wurtzite MgS (space group P63mc) | DFT-r2SCAN | cell volume (Z = 2) 90.76 Å³
monoclinic Nb3N2 (space group C2/m, No. 12) | DFT-r2SCAN | conventional cell volume (Z = 4) 248.2 Å³
triclinic Hg3As2I2 (space group P-1, No. 2) | r2SCAN+D3(BJ) | unit cell volume 218.7 Å³ | number of formula units Z 1
BaMgNa2V2O8 (space group P-3) | PET-OMAD-S (machine-learned potential) | unit cell volume 185.9 Å³ | number of formula units Z 1
Nb2AlC MAX phase | r2SCAN+D4 | volume of the unit cell (8 atoms) 115.7 Å³
triclinic Bi15AlO24 (space group P1, No. 1) | r2SCANh | unit cell volume (Z = 1) 723.2 Å³
orthorhombic LaY2Co (space group Pnma, No. 62) | DFT-r2SCAN | volume of the unit cell 435.7 Å³ | number of atoms in the cell 16
monoclinic Hg3Zn5S8 (space group Pm, No. 6) | PET-OMAD-S (machine-learned potential) | unit cell volume 341.1 Å³ | number of formula units Z 1 | volume per atom 21.32 Å³
V (space group Im-3m) | EAM (force field) | unit cell volume (2 atoms) 27.82 Å³
tetragonal SrRhIrGe2 (space group I-4m2, No. 119) | DFT-PBEsol | volume of the unit cell (Z = 2) 186.8 Å³
hexagonal SrAl2 (space group P6/mmm, No. 191) | DFT-PBEsol | unit cell volume 76.71 Å³ | number of atoms in the cell 3
tetragonal Ta5WAu2 (space group P-4m2, No. 115) | DFT-r2SCAN | conventional cell volume 139.1 Å³ | number of atoms in the cell 8
rhombohedral YbZrAs2 (space group R-3m, No. 166) | DFT-r2SCAN | unit cell volume (hexagonal axes) 265.0 Å³ | number of formula units Z 3
SrAg2GaAl (space group Imm2) | DFT-r2SCAN | unit cell volume 221.4 Å³ | number of formula units Z 2
tetragonal BaZnSb2 (space group I4/mmm, No. 139) | DFT-r2SCAN | cell volume V (Z = 4) 486.5 Å³ | volume per atom 30.40 Å³
rhombohedral Mg2ScWO6 (space group R3, No. 146) | DFT-PBEsol | cell volume V (hexagonal axes, Z = 3) 325.6 Å³ | volume per atom 10.85 Å³